Calculations on Tl2Ca3Cl8 (C2/m) with r²SCAN+rVV10 yield an energy above the ground-state hull of 44 meV atom⁻¹, an E_coh per atom of 3.97 eV per atom, a calculated density of 3.29 g/cm3 and a formation energy per atom including spin-orbit coupling of -2.261 eV per atom.